First-principles data

[r2SCAN] SrCaAg₂ [P4/mmm, No. 123]: minimum calcium–silver bond distance d_min = 3.16 Å, minimum strontium–silver bond distance d_min = 3.42 Å
[r2SCAN] chalcopyrite AgAlS₂ [I4̄2d, No. 122]: minimum aluminum–sulfur bond distance d_min = 2.26 Å, minimum silver–sulfur bond distance d_min = 2.57 Å
[r2SCAN] Fe₄Rh₃Ir [Pmmm, No. 47]: minimum iron–rhodium bond distance d_min = 2.58 Å, minimum iron–iridium bond distance d_min = 2.59 Å
[r2SCAN] Sc₈Fe₂Ga [C2/m, No. 12]: minimum scandium–iron bond distance d_min = 2.61 Å, minimum scandium–gallium bond distance d_min = 2.92 Å
[r2SCAN+rVV10] K₄Sm₃TbTe₈ [R3̄m, No. 166]: minimum terbium–tellurium bond distance d_min = 3.11 Å, minimum samarium–tellurium bond distance d_min = 3.14 Å, minimum potassium–tellurium bond distance d_min = 3.48 Å
[r2SCAN] MgCoSn₃ [C2/m, No. 12]: minimum cobalt–tin bond distance d_min = 2.49 Å, minimum magnesium–cobalt bond distance d_min = 2.60 Å
[r2SCAN] Rh₃GeBi₂ [Cmc2₁, No. 36]: minimum rhodium–germanium bond distance d_min = 2.45 Å, minimum rhodium–bismuth bond distance d_min = 2.73 Å
[r2SCAN] La₂RuSn₂ [C2/m, No. 12]: minimum ruthenium–tin bond distance d_min = 2.69 Å, minimum lanthanum–ruthenium bond distance d_min = 2.97 Å
[r2SCAN+rVV10] C₂H₈CaN₈O₆ [C2/c, No. 15]: minimum oxygen–hydrogen bond distance d_min = 0.97 Å, minimum oxygen–nitrogen bond distance d_min = 1.30 Å, N–N nearest-neighbor distance = 1.31 Å, minimum carbon–nitrogen bond distance d_min = 1.34 Å, minimum calcium–oxygen bond distance d_min = 2.35 Å
[r2SCAN] Ta₂VMn [P4/mmm, No. 123]: minimum tantalum–manganese bond distance d_min = 2.65 Å, minimum tantalum–vanadium bond distance d_min = 2.74 Å
[r2SCAN] Ta₃MoGa₂C₂ [P3m1, No. 156]: minimum molybdenum–carbon bond distance d_min = 2.12 Å, minimum tantalum–carbon bond distance d_min = 2.17 Å, minimum molybdenum–gallium bond distance d_min = 2.73 Å, minimum tantalum–gallium bond distance d_min = 2.80 Å
[r2SCAN] MgFeAl₉ [P6₃/mmc, No. 194]: minimum iron–aluminum bond distance d_min = 2.40 Å, minimum magnesium–aluminum bond distance d_min = 3.17 Å